Simulation summary

HSE06 gives Rh3In3Ga [R-3m] a bulk modulus of 148 GPa.
r2SCAN predicts that BaRh2Ge2 [I4/mmm] has a bulk modulus of 71 GPa.
PET-OMat-S (machine-learned potential) predicts that GdYP2 [R-3m] has a bulk modulus of 79 GPa.
r²SCAN+U gives SrMn2F6 [P-31m] a bulk modulus of 66 GPa.
r2SCAN predicts that MgCu4Ge [F-43m] has a bulk modulus of 117 GPa.
r2SCAN gives Ti2In2N [R-3m] a bulk modulus of 113 GPa.
r2SCAN predicts that BaAlGaO4 [P1] has a bulk modulus of 83 GPa.
r2SCAN predicts that TiNbIn2 [P4/mmm] has a bulk modulus of 108 GPa.
When LiCoO2 (R-3m) is measured, the bulk modulus is 149 GPa. r²SCAN+rVV10, Reuss's bound, as under hydrostatic pressure gives layered LiCoO2 [R-3m] a bulk modulus of 162 GPa.
r2SCAN predicts that La2Ni2Al [Immm] has a bulk modulus of 73 GPa.
r2SCAN predicts that CrNiAs [P-62m] has a bulk modulus of 138 GPa.
r2SCAN gives ScTa2B6 [P6/mmm] a bulk modulus of 279 GPa.